Q: What does WC give for Y3AlN4 (R-3m)?
A: The cell volume V (hexagonal axes) is 309.9 Å³ and the number of atoms in the cell is 24.

Q: What does revPBE give for tetragonal Pd2CoCuIn8 (P422, tetragonal)?
A: The unit cell volume is 254.4 Å³ and the number of atoms in the cell is 12.

Task: estimate the vdW-DF3-opt2 result for tetragonal Ba2HfO4 (I4/mmm, tetragonal).
Answer: unit cell volume 234.1 Å³ and number of atoms in the cell 14

Q: What does r²SCAN give for orthorhombic ordered Cd0.5Hg0.5S0.75Se0.25 (Pmm2, orthorhombic)?
A: The unit cell volume is 212.3 Å³ and the number of atoms in the cell is 8.